Simulation summary

Within G₀W₀@r²SCAN, orthorhombic LiMn2O4 (lithium manganate) (space group Imma) (start: r²SCAN) is found to have a splitting of the conduction edge between the spins by G0W0 from r2SCAN of 0.26 eV and a splitting of the valence edge between the spins by G0W0 from r2SCAN of 0.00 eV.
LiMn2FeF8 (space group P-1) (start: r²SCAN) was studied in G₀W₀@r²SCAN, where its splitting of the conduction edge between the spins by G0W0 from r2SCAN equals 3.59 eV and its splitting of the valence edge between the spins by G0W0 from r2SCAN equals 2.07 eV.